DFT results

HSE06 hybrid DFT gives hexagonal V2MoZrN4 [P-6m2] a calculated band gap of 0.00 eV.

SCAN gives tetragonal Ru2GaP [P4/mmm] a calculated band gap of 0.00 eV.

HSE06 hybrid DFT predicts that monoclinic BaCrN3 [P2_1/m] has a calculated band gap of 0.00 eV.

HSE06 hybrid DFT gives cubic Ca4Pt [Pm-3m] (on the lattice of Ca4Ni) a calculated band gap of 0.00 eV.